We ran r2SCAN with HSE06 band edges on a F-on-S substitution (F_{S}) in tetragonal InPS4 (I-4) and found that its E_ZPL (electron capture, initial charge 0) is 1.80 eV and its reorganization energy for electron capture by the q = 0 defect is 1.38 eV.
When interstitial H in CaF2 (Fm-3m) is calculated with r2SCAN with HSE06 band edges, the zero-phonon line (ZPL) for hole capture at q = -1 is 5.73 eV, the Franck-Condon shift d_FC for capture of a hole by a center of charge -1 is 2.10 eV, the mean phonon energy ħω for hole capture at q = -1 is 46 meV, the lower bound on the HR factor for hole capture at charge -1 is 45.9, the classical barrier height E_b for nonradiative h⁺ capture at q = -1 is 1.56 eV and the luminescence peak if a centre of charge -1 captures a hole radiatively is 3.63 eV.